When Cu2AuIn (P4/mmm, tetragonal) is calculated with r2SCAN, the conventional cell volume (4 atoms) is 61.57 Å³.

When Mg2Cd3Te5 (R-3m, rhombohedral) is calculated with SevenNet-l3i5 (machine-learned potential), the conventional cell volume (hexagonal axes) is 842.5 Å³ and the number of atoms in the cell is 30.